First-principles data

r2SCAN meta-GGA run on calcium tellurate (space group No. 88) finished: bulk modulus = 86 GPa
r2SCAN+rVV10 run on C14H12MnNO3 (space group No. 2) finished: bulk modulus = 12 GPa
r2SCAN meta-GGA run on BaSO4 (space group Pnma) finished: bulk modulus = 59 GPa [measured: bulk modulus 58.8 GPa (barite, single crystal, 298 K, Reuss value from single-crystal elastic constants)]
optB86b-vdW run on ulexite (NaCaB5O6(OH)6·5H2O) finished: bulk modulus = 41 GPa